Simulation summary

Q: What does r²SCAN give for MgZr2Pd3 (space group P-3m1)?
A: The energy above hull is 42 meV/atom, the cohesive energy is 4.88 eV/atom, the states at Fermi level is 0.74 per eV per atom, the unenhanced Sommerfeld coefficient is 10.50 mJ/(mol K²) and the density is 8.19 g/cm³.

Task: estimate the r²SCAN result for Y3Pd2Au (space group P21/m).
Answer: energy above hull 0.0 meV/atom, cohesive energy 4.93 eV/atom, states at Fermi level 0.64 per eV per atom, unenhanced Sommerfeld coefficient 9.00 mJ/(mol K²), density 8.20 g/cm³ and formation energy with spin-orbit coupling -0.948 eV/atom